Calculated properties

Zr2Pd2AlBi [I-42d]; HSE06+SOC; 600 K intrinsic carrier concentration: 2e+17 cm⁻³; 900 K intrinsic carrier concentration: 4e+18 cm⁻³